At the PBEsol+DMFT level, ScNbAs (space group P4/nmm) shows a largest local d moment surviving at long times in the paramagnet of 0.054 Bohr magnetons, a largest instantaneous d-electron local moment of 1.707 Bohr magnetons and a quasiparticle mass enhancement 1/Z of 1.049.